Calculated properties

crystal, symmetry, system, method, remark, result
CsBaUO4, I4mm, -, r2SCAN+U, -, effective mass of electrons 2.70 mₑ
TiRu4Al3, P4/mmm, -, PBEsol, -, average volume per atom 13 Å³/atom
Ti6CN5, C2/m, -, r2SCAN, -, luminous transmittance T_lum for a 10 nm thin film 72 %; hyperbolic window width 0.00 eV; mean imaginary dielectric constant ε₂ due to interband transitions at wavelengths of 800 to 2500 nm 30
Sc2Ti2O7, C2/c, -, r2SCANh, -, net spin moment 0.0 Bohr magnetons per atom
KRuH2Cl8, P-1, -, r2SCAN+rVV10, -, effective electron mass at 12° to the [1−11] direction 20 mₑ; effective electron mass at 22° to the [110] direction 32 mₑ; effective electron mass at 19° to the [011] direction 38 mₑ
Sb2F13(012) slab, P-1, "F-terminated, with F, Sb, F, F and F beneath", r2SCAN+rVV10, "The work function lies outside the usual range, so it may be wrong", work function φ 11.0 eV
Th2N2Te(001) slab, I4/mmm, "terminated by half a layer of Te, with Th beneath, from the bulk band edges", r2SCAN, -, surface electron affinity χ 3.9 eV
ordered In0.5Sc0.5BN2, I-42m, -, r2SCAN, -, average volume per atom 10 Å³/atom
Hf2ZrRh, P4/mmm, -1.6% uniaxial strain along [110], HSE06, -, lowest zone-centre optic mode frequency (negative when imaginary) 75.99 cm-1
AgTeSe3, C2/m, -, r2SCAN+rVV10, -, electronic DOS at the Fermi energy 0.25 per eV per atom
La2FeAl4Ge2, I4/mmm, -, r2SCAN, -, La 5d projected DOS at the Fermi level (states/eV per La atom) 0.41; La 4f projected DOS at the Fermi level (states/eV per La atom) 0.060; Fe 3d projected DOS at the Fermi level (states/eV per Fe atom) 0.66; Al 3p projected DOS at the Fermi level (states/eV per Al atom) 0.080; Ge 4s projected DOS at the Fermi level (states/eV per Ge atom) 0.014; Ge 4p projected DOS at the Fermi level (states/eV per Ge atom) 0.17
Ti2Ni4Zn3, C2/m, -, r2SCAN, -, main component V_zz of the EFG tensor at Ti 2.15 ×10²¹ V/m²; asymmetry parameter of the electric field gradient at Ti 0.55; magnitude of the Ti quadrupole coupling constant 12.8 MHz; highest pure quadrupole resonance frequency of titanium 2.66 MHz